Computed values

Q: What does r2SCAN meta-GGA give for Pt3Pd2La [#191]?
A: The energy above the hull (EAH) is 0.0 meV per atom, the E_coh is 5.64 eV/atom, the D(EF) is 0.74 per eV per atom, the band value of the electronic specific heat coefficient is 10.50 mJ/(mol K²), the mass density is 14.02 g cm⁻³ and the formation enthalpy with spin-orbit coupling is -0.763 eV/atom.

Q: What does r2SCAN meta-GGA give for SnAgCu [#216]?
A: The energy above the hull (EAH) is 86 meV per atom, the E_coh is 3.26 eV/atom, the D(EF) is 0.34 per eV per atom, the band value of the electronic specific heat coefficient is 2.43 mJ/(mol K²), the mass density is 8.39 g cm⁻³ and the formation enthalpy with spin-orbit coupling is 0.088 eV/atom.

Q: What does r2SCAN meta-GGA give for Al3V2Ti4C3 [#15]?
A: The energy above the hull (EAH) is 0.0 meV per atom, the E_coh is 5.87 eV/atom, the D(EF) is 0.45 per eV per atom, the band value of the electronic specific heat coefficient is 12.6 mJ/(mol K²) and the mass density is 4.34 g cm⁻³.

Task: estimate the r2SCAN meta-GGA result for AlPt4Pd4 [#139].
Answer: energy above the hull (EAH) 23 meV per atom, E_coh 5.07 eV/atom, D(EF) 1.10 per eV per atom, band value of the electronic specific heat coefficient 23.31 mJ/(mol K²), mass density 15.29 g cm⁻³ and formation enthalpy with spin-orbit coupling -0.316 eV/atom

Q: What does r2SCAN meta-GGA give for MnCo6P4 [P-6m2]?
A: The energy above the hull (EAH) is 8 meV per atom, the E_coh is 4.61 eV/atom, the D(EF) is 0.49 per eV per atom, the band value of the electronic specific heat coefficient is 12.6 mJ/(mol K²) and the mass density is 7.30 g cm⁻³.

Q: What does r2SCAN meta-GGA give for CoMn5LiP4 [#38]?
A: The energy above the hull (EAH) is 62 meV per atom, the E_coh is 3.85 eV/atom, the D(EF) is 0.37 per eV per atom, the band value of the electronic specific heat coefficient is 9.7 mJ/(mol K²) and the mass density is 5.67 g cm⁻³.

Task: estimate the r2SCAN+rVV10 result for NiCoLa2 [#160].
Answer: energy above the hull (EAH) 88 meV per atom, E_coh 4.65 eV/atom, D(EF) 0.91 per eV per atom, band value of the electronic specific heat coefficient 8.60 mJ/(mol K²) and mass density 6.43 g cm⁻³

Task: estimate the r2SCAN meta-GGA result for Ag3Ni2Y2 [#65].
Answer: energy above the hull (EAH) 40 meV per atom, E_coh 4.01 eV/atom, D(EF) 0.49 per eV per atom, band value of the electronic specific heat coefficient 8.05 mJ/(mol K²) and mass density 7.78 g cm⁻³

Q: What does r2SCAN meta-GGA give for ZnPtNi2 [#139]?
A: The energy above the hull (EAH) is 100 meV per atom, the E_coh is 4.33 eV/atom, the D(EF) is 0.92 per eV per atom, the band value of the electronic specific heat coefficient is 8.64 mJ/(mol K²), the mass density is 12.64 g cm⁻³ and the formation enthalpy with spin-orbit coupling is -0.214 eV/atom.

Task: estimate the r2SCAN meta-GGA result for GaPt5Pd2 [#55].
Answer: energy above the hull (EAH) 12 meV per atom, E_coh 5.18 eV/atom, D(EF) 1.01 per eV per atom, band value of the electronic specific heat coefficient 19.12 mJ/(mol K²), mass density 17.38 g cm⁻³ and formation enthalpy with spin-orbit coupling -0.239 eV/atom

Task: estimate the r2SCAN meta-GGA result for Zn5AgBa2 [#63].
Answer: energy above the hull (EAH) 73 meV per atom, E_coh 1.98 eV/atom, D(EF) 0.55 per eV per atom, band value of the electronic specific heat coefficient 10.32 mJ/(mol K²) and mass density 6.14 g cm⁻³

Q: What does r2SCAN meta-GGA give for PdRh3La2As4 [#115]?
A: The energy above the hull (EAH) is 18 meV per atom, the E_coh is 5.03 eV/atom, the D(EF) is 0.55 per eV per atom, the band value of the electronic specific heat coefficient is 13.0 mJ/(mol K²) and the mass density is 8.73 g cm⁻³.

Q: What does r2SCAN meta-GGA give for Sc3Cu2In4 [C2/m]?
A: The energy above the hull (EAH) is 49 meV per atom, the E_coh is 3.67 eV/atom, the D(EF) is 0.52 per eV per atom, the band value of the electronic specific heat coefficient is 10.98 mJ/(mol K²) and the mass density is 6.65 g cm⁻³.

Task: estimate the r2SCAN meta-GGA result for RhBaN [#131].
Answer: energy above the hull (EAH) 32 meV per atom, E_coh 4.67 eV/atom, D(EF) 0.35 per eV per atom, band value of the electronic specific heat coefficient 2.49 mJ/(mol K²) and mass density 6.83 g cm⁻³

Q: What does r2SCAN meta-GGA give for Ba2CaPt4In3 [P-4m2]?
A: The energy above the hull (EAH) is 62 meV per atom, the E_coh is 4.42 eV/atom, the D(EF) is 0.55 per eV per atom, the band value of the electronic specific heat coefficient is 13.0 mJ/(mol K²), the mass density is 9.43 g cm⁻³ and the formation enthalpy with spin-orbit coupling is -0.778 eV/atom.

Task: estimate the r2SCAN meta-GGA result for In2Y2Ba [#127].
Answer: energy above the hull (EAH) 89 meV per atom, E_coh 3.49 eV/atom, D(EF) 0.78 per eV per atom, band value of the electronic specific heat coefficient 9.15 mJ/(mol K²) and mass density 5.84 g cm⁻³

Q: What does r2SCAN meta-GGA give for AlInCu4 [#216]?
A: The energy above the hull (EAH) is 81 meV per atom, the E_coh is 3.67 eV/atom, the D(EF) is 0.22 per eV per atom, the band value of the electronic specific heat coefficient is 3.12 mJ/(mol K²) and the mass density is 8.01 g cm⁻³.

Q: What does r2SCAN+rVV10 give for MgAg2SbS4 [#82]?
A: The energy above the hull (EAH) is 136 meV per atom, the E_coh is 3.36 eV/atom, the D(EF) is 0.26 per eV per atom, the band value of the electronic specific heat coefficient is 4.96 mJ/(mol K²), the mass density is 4.20 g cm⁻³ and the formation enthalpy with spin-orbit coupling is -0.444 eV/atom.

Q: What does r2SCAN meta-GGA give for CuIrLa2Ge4 [#38]?
A: The energy above the hull (EAH) is 1 meV per atom, the E_coh is 5.09 eV/atom, the D(EF) is 0.33 per eV per atom, the band value of the electronic specific heat coefficient is 6.24 mJ/(mol K²), the mass density is 8.33 g cm⁻³ and the formation enthalpy with spin-orbit coupling is -0.787 eV/atom.

Q: What does r2SCAN meta-GGA give for Mg7Sc2 [#162]?
A: The energy above the hull (EAH) is 48 meV per atom, the E_coh is 2.21 eV/atom, the D(EF) is 0.51 per eV per atom, the band value of the electronic specific heat coefficient is 10.89 mJ/(mol K²) and the mass density is 2.06 g cm⁻³.

Task: estimate the r2SCAN meta-GGA result for Sc2IrZn16 [R3m].
Answer: energy above the hull (EAH) 42 meV per atom, E_coh 2.28 eV/atom, D(EF) 0.40 per eV per atom, band value of the electronic specific heat coefficient 17.9 mJ/(mol K²), mass density 7.80 g cm⁻³ and formation enthalpy with spin-orbit coupling -0.238 eV/atom

Q: What does r2SCAN meta-GGA give for NiMn5S8 [F-43m]?
A: The energy above the hull (EAH) is 22 meV per atom, the E_coh is 4.05 eV/atom, the D(EF) is 0.30 per eV per atom, the band value of the electronic specific heat coefficient is 9.9 mJ/(mol K²) and the mass density is 3.94 g cm⁻³.

Task: estimate the r2SCAN meta-GGA result for Al2NbHf [#123].
Answer: energy above the hull (EAH) 90 meV per atom, E_coh 5.37 eV/atom, D(EF) 0.49 per eV per atom, band value of the electronic specific heat coefficient 4.56 mJ/(mol K²), mass density 7.68 g cm⁻³ and formation enthalpy with spin-orbit coupling -0.382 eV/atom

Q: What does r2SCAN meta-GGA give for SrMnIn4 [Cmcm]?
A: The energy above the hull (EAH) is 46 meV per atom, the E_coh is 2.73 eV/atom, the D(EF) is 0.40 per eV per atom, the band value of the electronic specific heat coefficient is 5.70 mJ/(mol K²) and the mass density is 6.50 g cm⁻³.

Task: estimate the r2SCAN meta-GGA result for Sn13Rh4La3 [#223].
Answer: energy above the hull (EAH) 0.0 meV per atom, E_coh 4.41 eV/atom, D(EF) 0.30 per eV per atom, band value of the electronic specific heat coefficient 14.0 mJ/(mol K²), mass density 8.35 g cm⁻³ and formation enthalpy with spin-orbit coupling -0.614 eV/atom

Task: estimate the r2SCAN meta-GGA result for Co10ScLa [#47].
Answer: energy above the hull (EAH) 49 meV per atom, E_coh 4.63 eV/atom, D(EF) 0.78 per eV per atom, band value of the electronic specific heat coefficient 22.0 mJ/(mol K²) and mass density 7.71 g cm⁻³

Q: What does r2SCAN meta-GGA give for ScNi2Ge3 [I4/mmm]?
A: The energy above the hull (EAH) is 31 meV per atom, the E_coh is 4.66 eV/atom, the D(EF) is 0.48 per eV per atom, the band value of the electronic specific heat coefficient is 6.72 mJ/(mol K²) and the mass density is 6.80 g cm⁻³.

Task: estimate the r2SCAN+rVV10 result for Np2BaS4 [#63].
Answer: energy above the hull (EAH) 26 meV per atom, E_coh 5.68 eV/atom, D(EF) 0.07 per eV per atom, band value of the electronic specific heat coefficient 1.19 mJ/(mol K²), mass density 6.46 g cm⁻³ and formation enthalpy with spin-orbit coupling -2.104 eV/atom

Q: What does r2SCAN meta-GGA give for Mo2RhB2 [Immm]?
A: The energy above the hull (EAH) is 32 meV per atom, the E_coh is 6.25 eV/atom, the D(EF) is 0.40 per eV per atom, the band value of the electronic specific heat coefficient is 4.65 mJ/(mol K²) and the mass density is 9.46 g cm⁻³.

Q: What does r2SCAN meta-GGA give for CoUGe [#194]?
A: The energy above the hull (EAH) is 12 meV per atom, the E_coh is 5.08 eV/atom, the D(EF) is 0.47 per eV per atom, the band value of the electronic specific heat coefficient is 3.33 mJ/(mol K²), the mass density is 11.38 g cm⁻³ and the formation enthalpy with spin-orbit coupling is -0.414 eV/atom.
In the lab, CoUGe (TiNiSi type, Pnma) shows a Sommerfeld coefficient of 57 mJ/(mol K²).

Task: estimate the r2SCAN meta-GGA result for Al3PtNiCoZr3 [#174].
Answer: energy above the hull (EAH) 0.0 meV per atom, E_coh 5.56 eV/atom, D(EF) 0.44 per eV per atom, band value of the electronic specific heat coefficient 9.36 mJ/(mol K²), mass density 7.51 g cm⁻³ and formation enthalpy with spin-orbit coupling -0.794 eV/atom

Q: What does r2SCAN meta-GGA give for Al3Fe4W [#123]?
A: The energy above the hull (EAH) is 91 meV per atom, the E_coh is 4.79 eV/atom, the D(EF) is 0.51 per eV per atom, the band value of the electronic specific heat coefficient is 9.60 mJ/(mol K²), the mass density is 7.94 g cm⁻³ and the formation enthalpy with spin-orbit coupling is -0.114 eV/atom.